Computed values

According to r2SCAN+rVV10, Rb2Pu3S6 (C2/m) has an energy above the hull (EAH) of 9 meV/atom, an E_coh of 4.76 eV per atom, a crystal density of 5.47 g/cc and a formation energy with SOC of -1.913 eV per atom.
According to r²SCAN, half-Heusler ZrNiPb has an energy above the hull (EAH) of 0.0 meV/atom, an E_coh of 4.89 eV per atom, a crystal density of 9.97 g/cc and a formation energy with SOC of -0.503 eV per atom.
At the r2SCAN+rVV10 level, Na2SmTbSe4 (P2/m) (remark: 4f levels left out) shows an energy above the hull (EAH) of 1 meV/atom and a crystal density of 5.42 g/cc.
At the r²SCAN level, In2Nb3F9 (C2/m) shows an energy above the hull (EAH) of 53 meV/atom, an E_coh of 4.92 eV per atom and a crystal density of 4.59 g/cc.
According to r²SCAN, BaSr(SeO3)2 (R-3) has an energy above the hull (EAH) of 95 meV/atom, an E_coh of 4.56 eV per atom and a crystal density of 4.42 g/cc.
At the r2SCAN+rVV10 level, Cs4PrAc3S8 (R-3m) (remark: 4f levels left out) shows an energy above the hull (EAH) of 6 meV/atom, a crystal density of 4.94 g/cc and a formation energy with SOC of -2.155 eV per atom.
At the r2SCAN+rVV10 level, CsTlSn2F6 (Amm2) shows an energy above the hull (EAH) of 30 meV/atom, an E_coh of 4.02 eV per atom, a crystal density of 5.64 g/cc and a formation energy with SOC of -2.456 eV per atom.
According to r2SCAN+rVV10, SnGeSe2 (P21/m) has an energy above the hull (EAH) of 29 meV/atom, an E_coh of 3.56 eV per atom, a crystal density of 5.69 g/cc and a formation energy with SOC of -0.326 eV per atom.